rVV10 predicts that NbW3S4Se4 [Imm2] (+1% uniaxial strain along [001]) has an electronic DOS in a window of about ±0.4 eV centered on the Fermi energy of 0.337 states/eV per atom, an E_strain of 1.142 meV atom⁻¹ and an axial stress under uniaxial loading (tensile positive) of 1.668 GPa. r2SCAN meta-GGA gives the (114) surface of SrCdBi2 [I4/mmm, no. 139] a specific surface energy of 0.54 J/m^2. r2SCAN+U gives Na2LiUO4 [I4/mmm, no. 139] a size of the spin moment per uranium atom with spin-orbit interaction included of 0.78 μB. r2SCAN meta-GGA gives ordered Mg0.75Zn0.25O [Pmmm, no. 47] a √⟨u²⟩ per Cartesian component for Mg at 0 K of 0.047 Å, a √⟨u²⟩ per Cartesian component for Zn at 0 K of 0.040 Å and a √⟨u²⟩ per Cartesian component for O at 0 K of 0.052 Å. r2SCAN meta-GGA predicts that Nb3V3Ir2 [R32] has an elastic stiffness constant C11 of 388 GPa, an elastic stiffness constant C12 of 159 GPa, an elastic stiffness constant C13 of 177 GPa, an elastic stiffness constant C33 of 364 GPa, an elastic stiffness constant C44 of 136 GPa and an elastic stiffness constant C14 of 29.9 GPa. r2SCAN meta-GGA predicts that LaZn6Ga2 [P4/mmm, no. 123] has a theoretical E_g of 0.00 eV. r2SCAN meta-GGA gives Ce2Th3PuP6 [C2/m] a magnetic moment per atom of 0.29 μB per atom. r2SCAN meta-GGA gives PaRu3B [Pm-3m, no. 221] a mass density of 12.44 g cm⁻³, an energy above the convex hull of competing phases of -18 meV atom⁻¹, a cohesive energy E_c of 6.92 eV/atom and a D(E_F) of 0.33 per eV per atom.